Simulation summary

V2FeGa (Ama2), neutral V-on-Ga antisite, 32-atom cell; DFT-r2SCAN; mean density of states in a window of roughly ±0.4 eV centred on EF: 0.733 states/eV per atom
lanthanum yttrium carbide (LaYC4) (No. 65); optPBE-vdW; mean density of states in a window of roughly ±0.4 eV centred on EF: 0.324 states/eV per atom; ω_max(Γ) of the simulation cell: 1654 cm^-1
Ta-W-Al compound Ta2WAl (No. 123); LAK; mean density of states in a window of roughly ±0.4 eV centred on EF: 0.476 states/eV per atom
strontium palladium silicide (SrPd4Si2) (No. 136), neutral Pd vacancy, 28-atom cell; DFT (LDA); mean density of states in a window of roughly ±0.4 eV centred on EF: 0.458 states/eV per atom
Pt-In compound PtIn2 (No. 225); rSCAN; mean density of states in a window of roughly ±0.4 eV centred on EF: 0.366 states/eV per atom
RuS4 (C2/c); r²SCAN+D3(BJ); mean density of states in a window of roughly ±0.4 eV centred on EF: 0.585 states/eV per atom
indium gallium arsenide (In2GaAs3) (No. 12); DFT-PBEsol; mean density of states in a window of roughly ±0.4 eV centred on EF: 0.329 states/eV per atom
Ti-Ta-Nb-Ru compound TiTaNbRu3 (No. 99), Zr replacing Ta, 1 in 4; optB86b-vdW; mean density of states in a window of roughly ±0.4 eV centred on EF: 0.821 states/eV per atom